DFT results

PdPt₃Ge₄ in Pm
functional: DFT (r2SCAN)
energy above the ground-state hull: 0.0 meV/atom
cohesive energy per atom: 5.05 eV/atom
density of states at the Fermi energy: 0.25 per eV per atom
Sommerfeld parameter γ from the bare DOS at EF: 4.64 mJ/(mol K²)
calculated density: 12.46 g cm⁻³
formation energy with SOC: -0.443 eV/atom

NiPd₂ in Pnma
functional: DFT (r2SCAN)
energy above the ground-state hull: 27 meV/atom
cohesive energy per atom: 4.28 eV/atom
density of states at the Fermi energy: 0.71 per eV per atom
Sommerfeld parameter γ from the bare DOS at EF: 5.04 mJ/(mol K²)
calculated density: 10.91 g cm⁻³

MgAu3 in I4/mmm
functional: DFT (r2SCAN)
energy above the ground-state hull: 5 meV/atom
cohesive energy per atom: 3.40 eV/atom
density of states at the Fermi energy: 0.24 per eV per atom
Sommerfeld parameter γ from the bare DOS at EF: 2.24 mJ/(mol K²)
calculated density: 14.8 g cm⁻³
formation energy with SOC: -0.414 eV/atom

LaCu₁₀In in Pmmm
functional: DFT (r2SCAN)
energy above the ground-state hull: 84 meV/atom
cohesive energy per atom: 3.82 eV/atom
density of states at the Fermi energy: 0.39 per eV per atom
Sommerfeld parameter γ from the bare DOS at EF: 11.0 mJ/(mol K²)
calculated density: 8.40 g cm⁻³